Calculated properties

Q: What does DFT (r2SCAN) give for Sc5Ir4Ga in Pmma?
A: The cell volume V is 338.4 Å³ and the number of atoms in the cell is 20.